First-principles data

Hf3NbAl2 (P-3m1)
functional: r²SCAN
theoretical density: 9.91 g/cm³

YCuOSe (P4/nmm)
functional: GGA-PBEsol
theoretical density: 6.49 g/cm³
energy above the convex hull of competing phases: 10 meV per atom